DFT results

Formula, Symmetry, Theory, Result
Ag3CuF6, I4/m, r²SCAN+rVV10, unit cell volume (20 atoms) 263.0 Å³
MnNb3O6, C2/m, r2SCAN meta-GGA, unit cell volume 471.6 Å³; number of formula units Z 4